{"formula": "niobium digermanide (NbGe2)", "sg": "#180", "experiment": "formation enthalpy -87.1 kJ/mol, or -0.301 eV/atom (hexagonal, 298 K, derived from disproportionation temperature and thermodynamic data)", "xc": "r²SCAN", "energy of formation [eV per atom]": -0.33}